Computed values

Within r²SCAN, intermetallic Fe2Rh5Cu (I4/mmm) is found to have an ε_2^inter(0.5 eV) of 130, an ε_2^inter(0.75 eV) of 89, an ε_2^inter(1 eV) of 62, an ε_2^inter(1.25 eV) of 55, an ε_2^inter(1.5 eV) of 45 and an ε_2^inter(2 eV) of 35. Within PBEsol, InGaAsSb (P4mm) (+1.5% biaxial strain in the (001) plane, other dimensions held) is found to have a bulk resistivity × MFP, basal plane of 11.22 10⁻¹⁶ Ω m², a ρλ along the c-axis of 51.02 10⁻¹⁶ Ω m², a ΔE vs. the undeformed cell of 3.916 meV/atom and a ⟨σ_∥⟩ (tension positive) of 1.633 GPa. SrCaMnRuO6 (P21) was studied in HSE06, where its calculated smallest direct gap equals 0.85 eV. Within r2SCAN+rVV10, C32H30S2 (P-1) is found to have a NN C–H separation of 1.08 Å, a closest C–C contact distance of 1.36 Å and a NN C–S separation of 1.76 Å. Within r²SCAN, intermetallic TiPdPt14 (P4/mmm) is found to have a NN Ti–Pt separation of 2.73 Å, a closest Pt–Pt contact distance of 2.75 Å and a NN Pd–Pt separation of 2.77 Å. Within r2SCAN+rVV10, a (001) slab of AgSbSe (Pbca) is found to have a surface ionization energy of 5.2 eV. boron trioxide (Pbca) (temperature: 300, bands: hse06, carriers: electrons, doping: 19) was studied in AMSET (r2SCAN's bands fitted to HSE06's, with spin-orbit coupling), where its AMSET electron drift mobility at T = 300 K equals 109 cm²/(V s), its μ_e (AMSET, 300 K, second-best axis) equals 112 cm²/(V s), its POP share of the total electron scattering rate at 300 K (pure crystal) equals 90 %, its inverse electron lifetime due to polar phonons in the impurity-free crystal at 300 K equals 21.0 per ps, its AMSET-calculated mobility at 300 K for an electron concentration of 10¹⁹ cm⁻³ equals 44 cm²/(V s) and its electrical conductivity at an electron concentration of 10¹⁹ cm⁻³ and 300 K (AMSET) equals 71 S/cm. strontium titanium oxide (Sr2Ti6O13) (C2/m) was studied in r2SCAN with the gap of HSE06, with independent particles, where its extinction coefficient κ of the film at a wavelength of 248 nm equals 0.37 and its real part of the film's complex refractive index at 248 nm equals 2.72. A Si-site vacancy in BeZnSi2As4 (I-4) (site 2b at 0 0 0.5) was studied in r2SCAN with HSE06 band edges (remark: further charges may be stable), where its N_unpaired (q = +2) equals 0.00, its N_unpaired (q = +1) equals 1, its N_unpaired (q = 0) equals 0.00, its N_unpaired (q = -2) equals 2 and its N_unpaired (q = -3) equals 1. Within rVV10, CaZnAsCl (R-3m) is found to have a lowest ω_opt(Γ) (< 0 if imaginary) of 37.30 1/cm. Within r2SCAN + spin-orbit coupling, valence-band holes in orthorhombic copper zinc silicon sulfide is found to have a Seebeck coefficient S at T = 900 K and doping concentration 1e+18 cm⁻³ of 733 μV/K, a Seebeck coefficient S at T = 900 K and doping concentration 1e+19 cm⁻³ of 535 μV/K, a Seebeck coefficient S at T = 900 K and doping concentration 1e+20 cm⁻³ of 341 μV/K and a Seebeck coefficient S at T = 900 K and doping concentration 1e+21 cm⁻³ of 170 μV/K. Within r²SCAN, intermetallic Ca3Au3Ga (C2/m) is found to have a D(E_F) with spin-orbit interaction of 0.55 per eV per atom. Within r2SCAN + spin-orbit coupling, intermetallic Sr2FeGa3 (P63/mmc) is found to have a magnetic anisotropy energy density of -0.32 MJ/m³ and a magneto-crystalline anisotropy energy E_MCA of -0.27 meV per magnetic atom. Within r²SCAN, the (112) surface of NiZn3 (I4/mmm) is found to have an adsorption energy of intact H2O (r²SCAN) of -0.25 eV. Within r²SCAN, TlAlIrO6 (P-31c) is found to have a NN Al–O separation of 1.89 Å, a NN Ir–O separation of 1.92 Å and a NN Tl–O separation of 2.27 Å. barium iridium oxide (Ba6IrO) (P-31m) was studied in r2SCAN+rVV10, where its net spin moment equals 0.1 μ_B/atom.